Simulation summary

Calculations on V$_{2}$MnNa$_{2}$Se$_{6}$ (C2/m) with r²SCAN yield an average volume per atom of 22.3 Å^3/atom.

With GGA-PBEsol, we obtain for AlScY$_{2}$O$_{6}$ (R$\bar{3}$) a lowest zone-center optical phonon frequency (negative if imaginary) of 118.8 cm^-1, a ⟨ε$_{∞}$⟩ of 4.507, a κ$_{l}$,avg (300 K) of 2.637 W/mK, a lattice thermal conductivity perpendicular to the c axis at 300 K of 2.854 W/mK, a lattice thermal conductivity κ$_{L}$ along c at 300 K of 2.202 W/mK and an isotopically pure lattice thermal conductivity κ$_{pure}$ at 300 K, averaged over x, y and z of 2.637 W/mK.